Calculated properties

| Compound | Space group | Functional | Result |
|---|---|---|---|
| Cs3Pb2I2Br5 | I4/mmm | r2SCAN+rVV10 | minimum Pb–Br interatomic distance 2.94 Å; minimum Pb–I interatomic distance 3.16 Å; minimum Cs–I interatomic distance 3.79 Å; minimum Cs–Br interatomic distance 3.85 Å |
| ZrTaIr₂ | Pmma, no. 51 | r2SCAN meta-GGA | minimum Ta–Ir interatomic distance 2.74 Å; minimum Zr–Ir interatomic distance 2.81 Å |
| BiNiTe | P3m1 | r2SCAN+rVV10 | minimum Ni–Te interatomic distance 2.53 Å; minimum Bi–Ni interatomic distance 2.66 Å |
| CrGaAl | P4₂/mmc, no. 131 | r2SCAN meta-GGA | minimum Cr–Al interatomic distance 2.57 Å; minimum Cr–Ga interatomic distance 2.57 Å |
| BaPuV₂O₈ | C2/m, no. 12 | r2SCAN+U | minimum V–O interatomic distance 1.65 Å; minimum Pu–O interatomic distance 2.20 Å; minimum Ba–O interatomic distance 2.74 Å |
| SrZn₂Ga₅ | Immm, no. 71 | r2SCAN meta-GGA | minimum Zn–Ga interatomic distance 2.50 Å; minimum Sr–Zn interatomic distance 3.35 Å |
| YNi₂Zn₃ | P6/mmm, no. 191 | r2SCAN meta-GGA | minimum Ni–Zn interatomic distance 2.49 Å; minimum Y–Ni interatomic distance 2.94 Å |
| Mg₄SnSb | P4/mmm, no. 123 | r2SCAN meta-GGA | minimum Mg–Sn interatomic distance 2.91 Å; minimum Mg–Sb interatomic distance 2.98 Å |
| Hf₄FeCo₂ | R3̄m, no. 166 | r2SCAN meta-GGA | minimum Hf–Co interatomic distance 2.67 Å; minimum Hf–Fe interatomic distance 2.71 Å |
| BiInSnO₆ | P4₂nm, no. 102 | r2SCAN meta-GGA | minimum Sn–O interatomic distance 2.07 Å; minimum Bi–O interatomic distance 2.10 Å; minimum In–O interatomic distance 2.14 Å |
| KBS4O14 | Cc | r2SCAN meta-GGA | minimum S–O interatomic distance 1.41 Å; minimum B–O interatomic distance 1.46 Å; minimum K–O interatomic distance 2.72 Å |
| TbLuCu₂O₂Se₂ | P4mm, no. 99 | r2SCAN meta-GGA | minimum Lu–O interatomic distance 2.19 Å; minimum Tb–O interatomic distance 2.25 Å; minimum Cu–Se interatomic distance 2.50 Å |